Calculations on W2C (Pbcn, no. 60) with OFR2 (remark: doubtful: it includes the strain energy of another functional's geometry) yield an E_form of -0.05 eV atom⁻¹. As measured, W2C (P-3m1) has a formation enthalpy of -26.4 kJ/mol, or -0.0912 eV/atom (298 K).

With r2SCAN meta-GGA, we obtain for Mo2CoIr2Si4 (Imm2, no. 44) an E_form of -0.37 eV atom⁻¹.

With r²SCAN+U, we obtain for Ga2NpCl6 (P42/mnm) an E_form of -1.48 eV atom⁻¹.

With r2SCAN meta-GGA, we obtain for CsZr3Ta6N12 (P31m, no. 157) (ISPIN = 1) an E_form of -1.31 eV atom⁻¹.

With DFT (PBEsol), we obtain for CoNiSn2 (P21/m) an E_form of -0.02 eV atom⁻¹.

With r2SCAN meta-GGA, we obtain for Ti8FeSi2 (Immm, no. 71) an E_form of -0.33 eV atom⁻¹.

Calculations on Au2MoCO6 (P-1) with r²SCAN+rVV10 yield an E_form of -1.19 eV atom⁻¹.

With WC, we obtain for Co4LiGaGe2 (P4/mmm, no. 123) (1/1 SL) an E_form of -0.25 eV atom⁻¹.

With r2SCAN meta-GGA, we obtain for Sc7PS5 (Cmcm, no. 63) an E_form of -1.89 eV atom⁻¹.

With PET-OMat-S (machine-learned potential), we obtain for antiperovskite Mn3InN (Pm-3m, no. 221) an E_form of -0.20 eV atom⁻¹.

With r2SCAN meta-GGA, we obtain for ThRhAs (P63mc, no. 186) an E_form of -1.31 eV atom⁻¹.

Calculations on ordered ZnS0.25Te0.75 (R3m, no. 160) with r²SCAN+SOC (remark: doubtful: it includes the strain energy of another functional's geometry) yield an E_form of -0.61 eV atom⁻¹.

Calculations on Sc3VC3 (Cmcm, no. 63) with r2SCAN meta-GGA yield an E_form of -0.59 eV atom⁻¹.

Calculations on CaZn2O3 (Immm) with RPA@r²SCAN yield an E_form of -2.12 eV atom⁻¹.

Calculations on Be3SeS2 (Cc, no. 9) with HSE06 hybrid DFT yield an E_form of -1.10 eV atom⁻¹.

With r²SCAN+D3(BJ), we obtain for Ag2HgSnSe2S2 (C2) an E_form of -0.31 eV atom⁻¹.